Simulation summary

crystal & space group & theory & spectral weight on magnetic ions normalised to the total at the poorer edge of the DMFT energy gap, assigned 0 if there is no gap or a broad band sets it [%] & electronic heat capacity coefficient by DMFT [mJ/(mol K²)] \\
\hline
tetragonal Ti$_3$Sb & I4/mcm, #140 & PBEsol+DMFT at 600 K with a fixed double counting & 0.00 & 15.00 \\